First-principles data

| Compound | Symmetry | System | Functional | Result | measured |
|---|---|---|---|---|---|
| CoB | Pnma | - | r2SCAN, harmonic, at constant volume | CV(298 K) from r2SCAN harmonic phonons 35.4 J/(mol K) | heat capacity 34.6 J/(mol K) (B27, 298 K) |
| GeK2MgTe4 | #121 | element: K | r2SCAN+rVV10, harmonic | band-edge frequency ratio f_upper/f_lower of the first phononic bandgap calculated with r2SCAN (1 if no gap exists) 1.37; zero-point energy EZP from r2SCAN phonons 22.4 meV per atom; r2SCAN phonon entropy Sph(298 K) 344.8 J/(mol K); potassium phonon band centre ωav (r2SCAN) 105 cm⁻¹; mean force constant of K (r2SCAN) 27 N/m; one-dimensional root-mean-square displacement of potassium at 0 K from r2SCAN 0.0673 Å | - |
| SiTeV | #129 | 2D sheet, 1 ML | PBEsol+DMFT | electronic specific heat coefficient 6.789 mJ/(mol K²) | - |
| ordered Sn0.5Ge0.5Se | #31 | - | r2SCAN+rVV10 | vibrational entropy at 50 K 15.0 J/(mol K); vibrational entropy at 100 K 36.6 J/(mol K); vibrational entropy at 200 K 66.4 J/(mol K); vibrational entropy at 298 K 85.2 J/(mol K); vibrational entropy at 600 K 119.6 J/(mol K); vibrational entropy at 1000 K 145.0 J/(mol K) | - |
| AlBO5Ti | #14 | - | r2SCAN+U, harmonic | vibrational entropy at 298 K (r2SCAN+U) 99.2 J/(mol K); r2SCAN+U frequency of the lowest cell-doubling zone-boundary phonon (imaginary modes listed as negative) 63 cm⁻¹; upper limit over lower limit of the lowest-frequency gap in the r2SCAN+U phonon spectrum (set to 1 without a gap) 1.07; max. phonon frequency at q = 0 (r2SCAN+U, without NAC) 1262 cm⁻¹; largest imaginary phonon frequency (r2SCAN+U, reported as negative, 0 if none) 0 cm⁻¹; r2SCAN+U frequency of the lowest zone-center optical mode (imaginary reported as negative) 76 cm⁻¹ | - |
| MgNi5 | - | (010) slab, about 11 Å thick, with gold in place of the outermost nickel | PBEsol+DMFT | electronic specific heat coefficient 38.760 mJ/(mol K²) | - |
| L12 LaPd3 | #221 | - | r2SCAN with the coupling to phonons | Sommerfeld coefficient γ (r2SCAN, SOC-corrected where applicable) 2.46 mJ/(mol K²) | Sommerfeld coefficient 0.28 mJ/(mol K²) (polycrystal, low-temperature specific heat) |
| Cu3GeSr | #129 | - | r2SCAN | distance to the convex hull 94 meV per atom; cohesive energy (E_coh) 3.67 eV per atom; density of states at the Fermi level 0.49 per eV per atom; unrenormalised electronic heat capacity coefficient 5.80 mJ/(mol K²); volumetric mass density 6.45 g/cm3 | - |
| MnH2Te2 | C2/m | - | r2SCAN+rVV10 | distance to the convex hull 42 meV per atom; cohesive energy (E_coh) 2.83 eV per atom; density of states at the Fermi level 0.22 per eV per atom; unrenormalised electronic heat capacity coefficient 2.65 mJ/(mol K²); volumetric mass density 4.54 g/cm3; ΔHf (incl. SOC) -0.205 eV per atom | - |
| Ag2ZnGa | Fm-3m | - | r2SCAN | distance to the convex hull 76 meV per atom; cohesive energy (E_coh) 2.47 eV per atom; density of states at the Fermi level 0.19 per eV per atom; unrenormalised electronic heat capacity coefficient 1.80 mJ/(mol K²); volumetric mass density 9.04 g/cm3 | - |
| VRh | P4/mmm | - | r2SCAN | distance to the convex hull 43 meV per atom; cohesive energy (E_coh) 5.46 eV per atom; density of states at the Fermi level 1.04 per eV per atom; unrenormalised electronic heat capacity coefficient 4.90 mJ/(mol K²); volumetric mass density 9.53 g/cm3 | - |
| B2CuZr2 | #65 | - | r2SCAN | distance to the convex hull 54 meV per atom; cohesive energy (E_coh) 6.18 eV per atom; density of states at the Fermi level 0.44 per eV per atom; unrenormalised electronic heat capacity coefficient 5.15 mJ/(mol K²); volumetric mass density 6.73 g/cm3 | - |
| IrPt | #129 | - | PET-OMAD-S (machine-learned potential) | lowest optical-branch frequency at the BZ center (negative for an imaginary mode) 88.76 cm⁻¹; mean coefficient of linear thermal expansion at T = 300 K 7.484 ppm/K; Grüneisen γ(300 K) 2.495; constant-pressure heat capacity (Cp) at 300 K 48.78 J/(mol K); absolute entropy at 298.15 K 73.18 J/(mol K) | - |
| Ba8NS3Se3 | #166 | - | r2SCAN+rVV10 | distance to the convex hull 49 meV per atom; cohesive energy (E_coh) 4.68 eV per atom; density of states at the Fermi level 0.14 per eV per atom; unrenormalised electronic heat capacity coefficient 5.0 mJ/(mol K²); volumetric mass density 4.52 g/cm3 | - |
| Mn4GaSnC2 | P-6m2 | - | r2SCAN | distance to the convex hull 94 meV per atom; cohesive energy (E_coh) 4.31 eV per atom; density of states at the Fermi level 0.46 per eV per atom; unrenormalised electronic heat capacity coefficient 8.56 mJ/(mol K²); volumetric mass density 7.22 g/cm3; ΔHf (incl. SOC) -0.031 eV per atom | - |
| AsP3S2Sc6 | #12 | - | r2SCAN | distance to the convex hull 5 meV per atom; cohesive energy (E_coh) 5.46 eV per atom; density of states at the Fermi level 0.28 per eV per atom; unrenormalised electronic heat capacity coefficient 7.9 mJ/(mol K²); volumetric mass density 3.70 g/cm3 | - |
| B2Ru2Sr | #139 | - | r2SCAN | distance to the convex hull 0.0 meV per atom; cohesive energy (E_coh) 5.76 eV per atom; density of states at the Fermi level 0.42 per eV per atom; unrenormalised electronic heat capacity coefficient 4.95 mJ/(mol K²); volumetric mass density 6.17 g/cm3 | - |
| Gd4O12Zr3 | #2 | - | r2SCAN | constant-volume heat capacity (Cv, 50 K) 59 J/(mol K); constant-volume heat capacity (Cv, 100 K) 158 J/(mol K); constant-volume heat capacity (Cv, 200 K) 306 J/(mol K); constant-volume heat capacity (Cv, 298 K) 378 J/(mol K); constant-volume heat capacity (Cv, 600 K) 445 J/(mol K); constant-volume heat capacity (Cv, 1000 K) 464 J/(mol K) | - |
| Ni7GeAs2 | I4/mmm | - | r2SCAN | distance to the convex hull 22 meV per atom; cohesive energy (E_coh) 4.44 eV per atom; density of states at the Fermi level 0.39 per eV per atom; unrenormalised electronic heat capacity coefficient 9.2 mJ/(mol K²); volumetric mass density 8.54 g/cm3 | - |
| C40 tantalum digermanide (TaGe2) | - | - | r2SCAN | distance to the convex hull 26 meV per atom; cohesive energy (E_coh) 5.44 eV per atom; density of states at the Fermi level 0.39 per eV per atom; unrenormalised electronic heat capacity coefficient 2.76 mJ/(mol K²); volumetric mass density 11.26 g/cm3; ΔHf (incl. SOC) -0.196 eV per atom | density 11.392 g/cm³ (CrSi2 type, X-ray density) |
| Ba2NbO6Tl | #87 | - | r2SCAN | vibrational entropy at 50 K 30 J/(mol K); vibrational entropy at 100 K 91 J/(mol K); vibrational entropy at 200 K 196 J/(mol K); vibrational entropy at 298 K 275 J/(mol K); vibrational entropy at 600 K 433 J/(mol K); vibrational entropy at 1000 K 557 J/(mol K) | - |
| CrFeSi2 | #225 | - | PBEsol+DMFT | electronic specific heat coefficient 17.468 mJ/(mol K²) | - |
| Ir2MnTa | #123 | - | r2SCAN | distance to the convex hull 0.0 meV per atom; cohesive energy (E_coh) 6.96 eV per atom; density of states at the Fermi level 0.54 per eV per atom; unrenormalised electronic heat capacity coefficient 5.08 mJ/(mol K²); volumetric mass density 17.39 g/cm3; ΔHf (incl. SOC) -0.604 eV per atom | - |
| Si4TaTi | #22 | superlattice period 1 + 1 | PBEsol+DMFT | electronic specific heat coefficient 3.402 mJ/(mol K²) | - |